{"formula": "Li(O2)4", "sg": "#166", "xc": "r2SCAN+rVV10", "sunlight absorbed by an opaque piece [%]": 73, "daylight through a 10 nm film [%]": 93, "width of hyperbolic range [eV]": 0.45, "mean interband ε2 from 800 to 2500 nm": 5.2}
{"formula": "AgPdO(AsO4)", "sg": "C2/c", "xc": "r²SCAN", "sunlight absorbed by an opaque piece [%]": 68, "daylight through a 10 nm film [%]": 60, "width of hyperbolic range [eV]": 0.00, "mean interband ε2 from 800 to 2500 nm": 11}
{"formula": "silver bismuthate", "sg": "#12", "xc": "r²SCAN", "sunlight absorbed by an opaque piece [%]": 79, "daylight through a 10 nm film [%]": 65, "width of hyperbolic range [eV]": 0.00, "mean interband ε2 from 800 to 2500 nm": 3.9}
{"formula": "Ra2Ge", "sg": "#62", "xc": "r²SCAN", "sunlight absorbed by an opaque piece [%]": 51, "daylight through a 10 nm film [%]": 25, "width of hyperbolic range [eV]": 0.00, "mean interband ε2 from 800 to 2500 nm": 10}
{"formula": "antiperovskite Sc3TlC", "xc": "r²SCAN", "sunlight absorbed by an opaque piece [%]": 53, "daylight through a 10 nm film [%]": 22, "mean interband ε2 from 800 to 2500 nm": 15}
{"formula": "PrAsS", "sg": "Pnma", "xc": "r²SCAN", "sunlight absorbed by an opaque piece [%]": 60, "daylight through a 10 nm film [%]": 33, "width of hyperbolic range [eV]": 0.00, "mean interband ε2 from 800 to 2500 nm": 12}
{"formula": "Ag2AuSbSe4", "sg": "#82", "xc": "r2SCAN+rVV10", "sunlight absorbed by an opaque piece [%]": 68, "daylight through a 10 nm film [%]": 54, "width of hyperbolic range [eV]": 0.00, "mean interband ε2 from 800 to 2500 nm": 11}
{"formula": "Tl6PoO12", "sg": "R-3", "xc": "r²SCAN", "sunlight absorbed by an opaque piece [%]": 79, "daylight through a 10 nm film [%]": 69, "width of hyperbolic range [eV]": 0.00, "mean interband ε2 from 800 to 2500 nm": 1.7}
{"formula": "Ba3Pd2Bi4", "sg": "C2/m", "xc": "r2SCAN+rVV10", "sunlight absorbed by an opaque piece [%]": 55, "daylight through a 10 nm film [%]": 30, "width of hyperbolic range [eV]": 0.00, "mean interband ε2 from 800 to 2500 nm": 15}